First-principles data

According to SG4, Mg<sub>2</sub>ZrN<sub>2</sub> (P-3m1) has a unit cell volume (5 atoms) of 67.26 Å³ and a volume per atom of 13.45 Å³.

At the DFT-PBEsol level, Ni<sub>9</sub>Ge (P4/m) shows a unit cell volume of 106.0 Å³ and a number of formula units Z of 1.

According to r2SCAN+U, TlMnCl3 (Pnma) has a unit cell volume of 505.6 Å³, a number of atoms in the cell of 20 and a volume per atom of 25.28 Å³.

According to PET-MAD-S 1.6 (machine-learned potential), Pb3STe2 (I4/mmm) has a unit cell volume of 388.9 Å³ and a number of atoms in the cell of 12.

At the DFT (LDA) level, Ta<sub>6</sub>CN<sub>2</sub> (P-31m) shows a unit cell volume (9 atoms) of 117.8 Å³ and a volume per atom of 13.09 Å³.

According to DFT-PBEsol, CoNi<sub>4</sub>Ru<sub>2</sub>Si<sub>4</sub> (P3m1) has a unit cell volume (Z = 1) of 130.5 Å³.

At the DFT-PBEsol level, Ti2WAl3 (Cmmm) shows a unit cell volume of 184.8 Å³ and a number of formula units Z of 2.

At the WC level, chalcopyrite silver aluminum sulfide shows a unit cell volume of 332.1 Å³, a number of atoms in the cell of 16 and a volume per atom of 20.75 Å³.

According to DFT-r2SCAN, LuYSnI2 (P2/m) has a unit cell volume of 358.6 Å³ and a number of formula units Z of 2.

According to MACE-MPA-0 (machine-learned potential), IrPtGeSi (Pmn2<sub>1</sub>) has a unit cell volume (Z = 2) of 124.6 Å³.

According to DFT-PBEsol, Ca<sub>4</sub>BiSb<sub>3</sub>O<sub>14</sub> (C2/m) has a unit cell volume (44 atoms) of 577.1 Å³ and a volume per atom of 13.12 Å³.

At the r2SCAN+rVV10 level, Hf<sub>4</sub>N<sub>5</sub> (I4/m) shows a unit cell volume (18 atoms) of 224.1 Å³.

According to DFT-r2SCAN, Hg2VO3(PO4) (Cm) has a unit cell volume (Z = 2) of 305.6 Å³ and a volume per atom of 13.89 Å³.

At the DFT-r2SCAN level, LaIn4AgS8 (R3m) shows a unit cell volume (hexagonal axes, Z = 3) of 1025 Å³ and a volume per atom of 24.41 Å³.

According to DFT-PBE, orthorhombic Fe3B (Pnma) has a unit cell volume (16 atoms) of 156.8 Å³ and a volume per atom of 9.800 Å³.

At the PET-OMat-S (machine-learned potential) level, CrNbN<sub>2</sub> (R-3m) shows a unit cell volume (hexagonal axes, 12 atoms) of 118.1 Å³.

At the MACE-MPA-0 (machine-learned potential) level, In<sub>2</sub>Ga<sub>2</sub>MgCdO<sub>8</sub> (Cm) shows a unit cell volume of 356.2 Å³ and a number of formula units Z of 2.

At the DFT-PBEsol level, Cs<sub>2</sub>KYCl<sub>6</sub> (Fm-3m) shows a unit cell volume (Z = 4) of 1363 Å³.

According to DFT-r2SCAN, Os<sub>2</sub>SiB (Pnma) has a unit cell volume (Z = 4) of 185.8 Å³.

At the DFT (LDA) level, BN (P-6m2) shows a unit cell volume (Z = 2) of 33.62 Å³ and a volume per atom of 8.405 Å³.

At the DFT-PBEsol level, Ruddlesden-Popper Sr2TiO4 (I4/mmm) shows a unit cell volume of 188.1 Å³ and a number of formula units Z of 2.

According to DFT-r2SCAN, Ta6Nb (R-3) has a unit cell volume (hexagonal axes, Z = 3) of 378.7 Å³.

At the r2SCAN0+SOC level, perovskite magnesium metagermanate (Pnma) shows a unit cell volume (Z = 4) of 178.6 Å³.

According to DFT-r2SCAN, TaMn3 (Fm-3m) has a unit cell volume (Z = 4) of 238.4 Å³.

According to DFT-PBE, SiGe<sub>7</sub> (P-43m) has a unit cell volume of 188.9 Å³, a number of formula units Z of 1 and a volume per atom of 23.61 Å³.

According to DFT-HSE06, LaYSe<sub>4</sub> (C2/m) has a unit cell volume of 681.9 Å³ and a number of atoms in the cell of 24.

At the r2SCAN+rVV10 level, Ba<sub>2</sub>Pt<sub>2</sub>I (P6<sub>3</sub>/mmc) shows a unit cell volume (10 atoms) of 330.6 Å³ and a volume per atom of 33.06 Å³.

At the r2SCAN+rVV10 level, CsCdP (Cmcm) shows a unit cell volume of 435.1 Å³, a number of formula units Z of 4 and a volume per atom of 36.26 Å³.

At the PET-OMat-S (machine-learned potential) level, UAuAs<sub>2</sub> (P4/nmm) shows a unit cell volume of 160.1 Å³, a number of formula units Z of 2 and a volume per atom of 20.01 Å³.

According to r2SCAN+rVV10, YBi2O4Br (P4/mmm) has a unit cell volume (8 atoms) of 136.7 Å³ and a volume per atom of 17.09 Å³.

According to r2SCAN+rVV10, Cs<sub>2</sub>Gd<sub>7</sub>SiCl<sub>18</sub> (R-3) has a unit cell volume (hexagonal axes, Z = 3) of 2435 Å³.

At the DFT-r2SCAN level, PtSiSb (Pbca) shows a unit cell volume of 468.5 Å³ and a number of atoms in the cell of 24.